Y<sub>4</sub>Sb<sub>3</sub>Te (space group Pm-3m); r2SCAN+rVV10; energy above hull (E<sub>hull</sub>): 6 meV/atom; cohesion energy: 5.02 eV atom⁻¹; N(E<sub>F</sub>): 0.24 per eV per atom; band value of the electronic specific heat coefficient: 4.48 mJ/(mol K²); volumetric mass density: 6.00 g/cc; E<sub>form</sub> (SOC): -1.481 eV atom⁻¹
Hf<sub>2</sub>CuZn<sub>3</sub> (space group Pmm2); r2SCAN meta-GGA; energy above hull (E<sub>hull</sub>): 38 meV/atom; cohesion energy: 3.74 eV atom⁻¹; N(E<sub>F</sub>): 0.67 per eV per atom; band value of the electronic specific heat coefficient: 9.54 mJ/(mol K²); volumetric mass density: 10.57 g/cc; E<sub>form</sub> (SOC): -0.233 eV atom⁻¹
SrLaAu2 (space group Fm-3m); r2SCAN meta-GGA; energy above hull (E<sub>hull</sub>): 51 meV/atom; cohesion energy: 3.95 eV atom⁻¹; N(E<sub>F</sub>): 0.77 per eV per atom; band value of the electronic specific heat coefficient: 7.28 mJ/(mol K²); volumetric mass density: 9.57 g/cc; E<sub>form</sub> (SOC): -0.816 eV atom⁻¹
La2Ir3PdSn4 (space group P-4m2); r2SCAN meta-GGA; energy above hull (E<sub>hull</sub>): 14 meV/atom; cohesion energy: 5.36 eV atom⁻¹; N(E<sub>F</sub>): 0.64 per eV per atom; band value of the electronic specific heat coefficient: 15.0 mJ/(mol K²); volumetric mass density: 10.73 g/cc; E<sub>form</sub> (SOC): -0.713 eV atom⁻¹